First-principles data

When Pd5Ni (space group C2/m) is calculated with PBEsol+DMFT, the Sommerfeld constant is 39.576 mJ/(mol K²).
We ran PBEsol+DMFT on CoSn (space group P2_1/m) and found that its Sommerfeld constant is 7.898 mJ/(mol K²).
When CaCo2O6 (space group P-31m) (uniaxial [11-20] strain of +0.75%) is calculated with PBEsol+DMFT, the Sommerfeld constant is 89.163 mJ/(mol K²).
We ran r2SCAN meta-GGA on Sr2PdZn2 (space group Amm2) and found that its energy above hull (E_hull) is 50 meV per atom, its atomization energy per atom is 2.51 eV per atom, its electronic density of states at the Fermi level N(EF) is 0.51 per eV per atom, its bare Sommerfeld coefficient is 6.00 mJ/(mol K²) and its volumetric mass density is 5.29 g cm⁻³.